r2SCAN with HSE06 band edges predicts that a vacancy on the Ba sublattice in BaSi2O2N2 (Pbcn) (at the defect's most favorable μ limit) (remark: further charges may be stable) has a defect formation energy at mid-gap of 2.29 eV. r2SCAN predicts that Ag2Au3In2 (C2/m) has a computed Eg of 0.0 eV. HSE06 predicts that NaPtF6 (P312) has a computed smallest valence-to-conduction band separation at the same k-point of 1.64 eV. HSE06 gives NaH2Cl (Cmcm) a computed monolayer bandgap Eg of 7.35 eV. SevenNet-0 (machine-learned potential) gives Ta3Mo2 (R-3m) an enthalpy of formation of -0.2 eV per atom. r2SCAN predicts that Sc4SnC2Bi (P-6m2) has a shortest Sc–C distance of 2.28 Å, a shortest Sc–Sn distance of 3.14 Å and a shortest Sc–Bi distance of 3.20 Å. r2SCAN+rVV10 with HSE06 band edges predicts that a N-for-Te substitution in CdZnTe2 (I-42d) (at the defect's most favorable μ limit) has a formation energy (charge +1, Fermi level at VBM) of 3.77 eV, a formation energy (charge 0, Fermi level at VBM) of 3.09 eV and a formation energy (charge -1, Fermi level at VBM) of 3.15 eV. HSE06 gives interstitial Ni in wurtzite AlN (P63mc) an E(+1/+2) - E_VBM of 1.89 eV, an E_CBM - E(+1/+2) of 3.71 eV, an E(0/+1) - E_VBM of 3.00 eV and an E_CBM - E(0/+1) of 2.60 eV. r2SCAN gives CaLaNi2Ge4 (Amm2) a resistivity × MFP, worst axis of 29.6 ×10⁻¹⁶ Ω m². r2SCAN predicts that GeSi (P-6m2) has a mass per unit volume of 3.91 g/cm³, a decomposition energy ΔEd (compound minus competing phases) of 28 meV atom⁻¹ and an atomization energy per atom of 4.25 eV per atom. r2SCAN+rVV10 predicts that orthorhombic SiS2 (Ibam) has an electron effective mass along a of 0.72 m0, a b-axis electron effective mass of 0.87 m0 and an electron mass parallel to the c-axis of 1.3 m0. r2SCAN gives V5GaSn2 (I4/mcm) a principal component of the electric field gradient at the gallium site of 3.21 ×10²¹ V/m², a Ga-site field-gradient asymmetry parameter of 0.14, a size of the Ga NMR quadrupolar coupling CQ of 13.3 MHz, a highest Ga NQR frequency of 6.66 MHz, a principal component of the electric field gradient at the tin site of 10.6 ×10²¹ V/m² and a Sn-site field-gradient asymmetry parameter of 0.23. r2SCAN gives TiCoNi2 (P4/mmm) an average Bader volume per Ti atom of 8.8 Å3, an average Bader volume per Co atom of 12.2 Å3 and an average Bader volume per Ni atom of 12.3 Å3. r2SCAN+D4 gives GeSe (Pmn21) a net spin moment of 0.0 μB per atom. PBEsol predicts that RbNaZnF6 (P312) (lattice parameters set to RbNaHgF6 values) (remark: doubtful: a missing or small moment may come from starting with too little spin, or none) has a min. optical phonon freq. at Γ (imag. as negative) of 47.01 1/cm. r2SCAN+rVV10 shifted to the HSE06 gap predicts that Ga2ZrI6 (R-3) has a long-wavelength limit of the optical refractive index n∞ of 2.70, a high-frequency relative permittivity of 7.28, a n at 589 nm of 3.03, a long-wavelength Δn of 0.468, a Δn at 589 nm of 0.786 and a direct absorption onset at α = 1 μm⁻¹ of 1.72 eV. r2SCAN+rVV10 and r2SCAN gives In(NH3)(NH2)F2 (P21/c) an electron polaron coupling constant α of 2.47, an electron polaron binding energy of 122 meV, a polaron effective mass m*p (electron) of 0.72 m0, a Fröhlich polaron coupling constant for holes of 6.47 and an effective LO phonon energy ħω_LO of 48 meV. r2SCAN predicts that an O-for-N substitution adjacent to a Ge-for-Ga substitution in GaN has a metastable E(+1/+2) - E_VBM of 2.20 eV and a metastable E(0/+1) - E_VBM of 1.84 eV. r2SCAN predicts that La4Ir2Ag5 (P2/m) has a free-carrier plasma energy without interband screening of 2.50 eV, a minimum Drude plasma frequency over polarization directions of 2.11 eV, an energy of the lowest plasmon mode of 11.18 eV, a Q_LSP (−ε′/ε″) at 633 nm of 0.23, a solar energy absorption of an opaque layer of 43 % and a VLT (10 nm film) of 30 %. r2SCAN gives MgNi2Sn2 (Pmmn) an elastic shear modulus of 53.9 GPa, an E of 138 GPa, a Poisson's ratio of 0.28, a mass per unit volume of 7.32 g/cm³, a bulk modulus −V(∂P/∂V) of 102 GPa and a universal elastic anisotropy (AU) of 0.10. r2SCAN+rVV10 gives K2SnTe5 (I4/mcm) a volume of 34 Å³/atom. HSE06 gives C5H5ClCuN2O3 (C2/c) a highest Cu on-site moment magnitude within atom-centered spheres of 0.72 μB. r2SCAN+rVV10 predicts that CH3O4PZn (R-3) has a principal component of the electric field gradient at the zinc site of 3.23 ×10²¹ V/m², a Zn-site field-gradient asymmetry parameter of 0.58, a size of the Zn NMR quadrupolar coupling CQ of 9.53 MHz, a highest Zn NQR frequency of 2.70 MHz, a principal component of the electric field gradient at the carbon site of 4.31 ×10²¹ V/m² and a C-site field-gradient asymmetry parameter of 0.18. r2SCAN gives hexagonal PtSn a min. optical phonon freq. at Γ (imag. as negative) of 74.21 1/cm. PBEsol predicts that Zr2FeZn (Fm-3m) has a maximum local magnetic moment of 0.93 μB, a spontaneous magnetization of 0.08 T, an unsigned degree of spin polarisation at EF of 24 % and an energy change from FM to the most stable non-FM ordering of 6 meV per magnetic atom. DD-RSH-CAM predicts that interstitial N in Zr3O3N2 (Cm) (remark: further charges may be stable) has an E(+1/+3) - E_VBM of 1.68 eV, an E_CBM - E(+1/+3) of 2.91 eV, an E(0/+1) - E_VBM of 1.94 eV, an E_CBM - E(0/+1) of 2.65 eV, an E(-1/0) - E_VBM of 2.35 eV and an E_CBM - E(-1/0) of 2.24 eV. r2SCAN gives GaSn2Ge (I-42d) an ε2 at 0.5 eV excluding the intraband (Drude) term of 25, an ε2 at 0.75 eV excluding the intraband (Drude) term of 12, an ε2 at 1 eV excluding the intraband (Drude) term of 9.4, an ε2 at 1.25 eV excluding the intraband (Drude) term of 11, an ε2 at 1.5 eV excluding the intraband (Drude) term of 7.4 and an ε2 at 2 eV excluding the intraband (Drude) term of 8.0. r2SCAN predicts that LaY2TaO7 (Cmcm) has a main Raman peak position of 356 1/cm, a percentage contribution of the strongest mode to the total integrated Raman intensity of 22, a Raman efficiency of the strongest peak of 110 ×10⁻⁹ per cm per sr, a total Raman scattering efficiency S of 520 ×10⁻⁹ per cm per sr and an average electronic dielectric constant of 4.29. r2SCAN+rVV10 with HSE06 band edges predicts that monolayer GeS/HfTe2 (remark: this method failed a lab check: a barrier's change between two contacts, against spectra) has an Ec − EF at the interface of 1.68 eV and an EF − Ev at the interface of 0.716 eV. r2SCAN predicts that Hf2AuAl2 (C2/m) has a free-carrier plasma frequency of 3.27 eV, a square root of the mean-square Fermi velocity of 4.68 ×10⁵ m/s, a ρ0λ product of 22.4 ×10⁻¹⁶ Ω m², a minimum plasma energy ħω_p of 2.85 eV, a largest principal value of ωp of 3.76 eV and a figure of merit ρλ along the optimal transport axis of 17.4 ×10⁻¹⁶ Ω m². PBEsol gives Rb2GeF4Br2 (I4/mmm) a min. optical phonon freq. at Γ (imag. as negative) of 29.26 1/cm, a direction-averaged optical dielectric constant of 2.374, a mean long-wavelength refractive index of 1.541 and an optical birefringence (extraordinary minus ordinary) of 0.106. r2SCAN+rVV10 gives Ba4AuI2Br (P2/m) a volume of 40 Å³/atom.